DFT results

## rhombohedral ScBr3 (#148), CB electrons
r2SCAN with spin–orbit coupling results
peak relaxation-time-normalized power factor at 300 K: 21 ×10¹⁰ W/(m K² s)
peak relaxation-time-normalized power factor at 600 K: 24 ×10¹⁰ W/(m K² s)
peak relaxation-time-normalized power factor at 900 K: 22 ×10¹⁰ W/(m K² s)

## hexagonal Al2PtHf6 (#189), at a pressure of 6 GPa
PBEsol results
remark: without LO-TO splitting
ω_max(Γ): 336 cm-1

## C13H17N3O4 (P-1)
HSE06 results
calculated minimum direct energy gap: 3.24 eV
calculated fundamental gap including spin–orbit effects: 3.24 eV

## Cs2S2O6 (P63mc)
GW (G0W0 from r2SCAN) results
calculated energy band gap: 8.7 eV

## rock-salt YBi (Fm-3m), holes
HSE06 with spin–orbit coupling results
thermopower at 600 K for a doping level of 1e+18 cm⁻³: -13 μV/K
thermopower at 600 K for a doping level of 1e+19 cm⁻³: -13 μV/K
thermopower at 600 K for a doping level of 1e+20 cm⁻³: -13 μV/K
thermopower at 600 K for a doping level of 1e+21 cm⁻³: -2 μV/K

## monoclinic Ga2Y4O9 (#14), chlorine dopant on an oxygen site (ClO), Wyckoff 4e, fractional coordinates (0.19, 0.01, 0.61), defect formation energy minimized over allowed chemical potentials
r2SCAN with HSE06 band edges results
formation energy ΔEf with the Fermi level at the center of the bandgap: -0.04 eV

## rhombohedral GaYTe2 (#166)
r2SCAN+rVV10 results
B0: 35 GPa

## trigonal Tc7MoZr3Sc (#156), spin-orbit: if heavy
r2SCAN with the coupling to phonons results
electronic heat capacity coefficient calculated with r2SCAN, after any correction for spin-orbit interaction: 65.81 mJ/(mol K²)

## IrO2(110) (P42/mnm) with a Ta(100) (Im-3m) overlayer
r2SCAN+rVV10 results
work of separation: 5.58 J m⁻²
shortest distance across the interface: 2.11 angstrom
work function difference (Ta minus IrO2): -1.68 eV

## CuInAu2Sn2 (R3m)
HSE06 results
ΔHf: -0.1 eV per atom

## Ru(0001) on VC(001) (rock salt structure)
r2SCAN+rVV10 results
work of separation: 3.58 J m⁻²
work of adhesion (capped at twice the metal surface energy): 3.58 J m⁻²
Young's contact angle: 84.1 deg
equilibrium interfacial distance d0: 1.68 angstrom

## K2PuBr5 (Pnma)
r2SCAN+U results
ΔE_hull: 0.0 meV per atom
calculated density: 4.61 g/cc